First-principles data

| Formula | Symmetry | Method | Remark | Lattice thermal conductivity along the a axis at 300 K from the Boltzmann transport equation with r2SCAN+U [W/m·K] | κ_lat,b (300 K, BTE, r²SCAN+U) [W/m·K] | κL along c at 300 K (r2SCAN+U, phonon BTE) [W/m·K] | Largest eigenvalue of κ_lat (r2SCAN+U, phonon BTE, T = 300 K) [W/m·K] | Orientation-averaged κph at 300 K with all elements monoisotopic (Boltzmann transport, r2SCAN with a Hubbard U correction) [W/m·K] |
|---|---|---|---|---|---|---|---|---|
| Mn5OF11 | No. 1 | r2SCAN+U | without scattering by spins | 1.39 | 1.54 | 1.03 | 1.66 | 1.36 |
| Mo2O3 | R-3c | r2SCAN+U | without scattering by spins | 23.68 | 23.68 | 39.30 | 39.30 | 30.20 |